r²SCAN run on calcite-type NiCO3, uniaxially strained by -1% along [1-100] (remark: not the ground state; doubtful) finished: mean electron effective mass = 3.00 m_e
r²SCAN+D3(BJ)-ATM run on Cs2KHS2O8 (#12) finished: mean electron effective mass = 0.49 m_e
r²SCAN run on In3Ga4AlP8 (#6), applied [100]–[010] shear of +6.75% finished: mean electron effective mass = 0.15 m_e
AM05 run on MgZn5Se2Te4 (#156) finished: mean electron effective mass = 0.11 m_e
r²SCAN run on KAgY2F8 (Pmmm) finished: mean electron effective mass = 0.76 m_e
r²SCAN+U run on Mg2Mn(PO4)2 (#14) finished: mean electron effective mass = 0.51 m_e
r²SCAN+rVV10 run on RbPuGeSe3 (#11) finished: mean electron effective mass = 0.52 m_e
r²SCAN+rVV10 run on Cs4Y3UTe8 (#166) finished: mean electron effective mass = 0.48 m_e
r²SCAN+U run on ScTiO3 (R-3) finished: mean electron effective mass = 4.90 m_e
r²SCAN run on Ca2TiO4 (#14) finished: mean electron effective mass = 2.80 m_e
r²SCAN+rVV10 run on YAsS3 (#40) finished: mean electron effective mass = 0.35 m_e
r²SCAN+D3(BJ)-ATM run on WTeCl4 (#2) (remark: doubtful) finished: mean electron effective mass = 2.56 m_e
r²SCAN run on Li2CdW2O8 (#2) finished: mean electron effective mass = 2.40 m_e
HSE06 run on TlLi2BiCl6 (#148), 1 GPa finished: mean electron effective mass = 0.74 m_e
r²SCAN run on KCO (#139) finished: mean electron effective mass = 0.67 m_e
r²SCAN+rVV10 run on C15H26O3S (#1) finished: mean electron effective mass = 4.00 m_e
r²SCAN run on Ra2LaCu2TaO8 (#123) finished: mean electron effective mass = 0.95 m_e
revTPSS run on Mg3Ge2CN6 (#12) finished: mean electron effective mass = 0.44 m_e
LDA run on CsKOsO4 (#82) finished: mean electron effective mass = 3.04 m_e
PBEsol run on B6P5As (#8), applied [001]–[010] shear of +3.38% finished: mean electron effective mass = 0.32 m_e
PBEsol run on Na2ZrCl6 (#87) (remark: doubtful) finished: mean electron effective mass = 2.08 m_e
MVS run on CsAcS2 (#194) finished: mean electron effective mass = 0.58 m_e
r²SCAN+rVV10 run on C2H3MnN9O (#14) finished: mean electron effective mass = 8.00 m_e
optB88-vdW run on Li3Zr3Pd2PtGa3 (Imm2) (remark: doubtful) finished: mean electron effective mass = 1.37 m_e